{"compound": "triclinic As2OS2", "space_group": "P1", "system": "atomically thin sheet, 2-layer", "method": "rVV10", "cleavage energy [J m⁻²]": 0.42}
{"compound": "triclinic Ti2PdS6", "space_group": "P-1", "system": "atomically thin sheet, 2-layer", "method": "HSE06+D3", "cleavage energy [J m⁻²]": 0.32}
{"compound": "monoclinic SnTaVS6", "space_group": "Cm", "system": "atomically thin sheet, 1L nanosheet", "method": "r²SCAN+D3(BJ)", "cleavage energy [J m⁻²]": 0.36}
{"compound": "ZrTaSn2Se8", "space_group": "P2/m", "system": "sheet, 1 layer", "method": "rVV10", "cleavage energy [J m⁻²]": 0.38}
{"compound": "monoclinic TaW2SnS8", "space_group": "Cm", "system": "atomically thin sheet, 2-layer", "method": "r²SCAN+D3(BJ)", "cleavage energy [J m⁻²]": 0.44}
{"compound": "monoclinic NaTaBr6", "space_group": "C2/m", "system": "atomically thin sheet, 1L nanosheet", "method": "PET-OMat-S+D3(BJ) (machine-learned potential)", "cleavage energy [J m⁻²]": 0.21}
{"compound": "orthorhombic ordered SnSe1.5Te0.5", "space_group": "Pmn2_1", "system": "atomically thin sheet, 2-layer", "method": "r²SCAN+D3(BJ)-ATM", "cleavage energy [J m⁻²]": 0.25}
{"compound": "monoclinic RhSeI", "space_group": "P2_1/m", "system": "atomically thin sheet, 1L nanosheet", "method": "rev-vdW-DF2", "cleavage energy [J m⁻²]": 0.26}
{"compound": "monoclinic Ge2ZrF8", "space_group": "C2/m", "system": "atomically thin sheet, 3-layer", "method": "vdW-DF2", "cleavage energy [J m⁻²]": 0.38}
{"compound": "triclinic ordered SnS1.5Se0.5", "space_group": "P-1", "system": "atomically thin sheet, 2-layer", "method": "r²SCAN+D3(BJ)", "cleavage energy [J m⁻²]": 0.28}
{"compound": "monoclinic YClBr2", "space_group": "C2/m", "system": "atomically thin sheet, 1L nanosheet", "method": "rVV10", "cleavage energy [J m⁻²]": 0.19}
{"compound": "rhombohedral Ag2RhCl6", "space_group": "R-3", "system": "atomically thin sheet, 1L nanosheet", "method": "r²SCAN+D3(BJ)", "cleavage energy [J m⁻²]": 0.26}